When F [R-3m] (at 4 GPa) is calculated with vdW-DF2, the volume per atom is 12 Å³ per atom.